Q: What does r²SCAN give for ScZr2Sb [Cmcm] (remark: metallic, and in good metals electrons carry most of the heat)?
A: The B/G ratio is 2.04, the P-wave velocity VP is 4.80 km s⁻¹, the transverse sound velocity is 2.61 km s⁻¹, the average speed of sound is 2.91 km s⁻¹, the T_Debye is 303 K and the minimum lattice thermal conductivity is 0.68 W/(m K).

Q: What does r2SCAN with HSE06 band edges give for Mg on W's site in Mg3WN4 [Pmn21]?
A: The E_ZPL (hole capture, initial charge -2) is 2.46 eV, the lattice reorganization energy λ (h⁺ capture, initial q = -2) is 0.52 eV, the average vibrational quantum for hole capture by a center of charge -2 is 51 meV, the lower bound on the electron–phonon coupling strength (Huang–Rhys S) for hole capture at defect charge -2 is 10.2, the classical energy barrier for hole capture by multiphonon emission at charge -2 is 1.81 eV and the luminescence band maximum for radiative capture of a hole by the defect with charge -2 is 1.94 eV.

Q: What does r²SCAN give for Ca2Sn [#62]?
A: The mh* along a is 0.17 m0, the effective mass of holes in the c direction is 0.97 m0 and the b-axis hole mass mh,b is 1.5 m0.

Task: estimate the HSE06+D3 result for an ultrathin sheet of CaClO [#12] (number of layers: 2).
Answer: cleavage energy 0.17 J/m²